Simulation summary

We ran DFT-PBEsol on Ge<sub>2</sub>SnSiO<sub>8</sub> (P1, No. 1) and found that its conventional cell volume (24 atoms) is 375.8 Å³ and its volume per atom is 15.66 Å³. We ran DFT-PBEsol on Ge<sub>2</sub>Si<sub>5</sub>C (I-4, No. 82) and found that its conventional cell volume (Z = 2) is 280.6 Å³. We ran r2SCAN+D4 on Bi<sub>2</sub>PtO<sub>2</sub>S<sub>2</sub> (Cmcm, No. 63) and found that its conventional cell volume is 542.4 Å³ and its number of atoms in the cell is 28. When Li2CdSiTe4 (I-4) is calculated with DFT-PBE, the conventional cell volume is 507.5 Å³ and the number of formula units Z is 2.